Computed values

Crystal  Symmetry  Case  Method  Width of the defect's emission band at half its height, at 300 K [eV]  Defect's Huang-Rhys factor
Sc$_{2}$O$_{3}$  R-3c  Ca$_{Sc}$  the study of a defect (r2SCAN, along one configuration coordinate)  0.70  18.2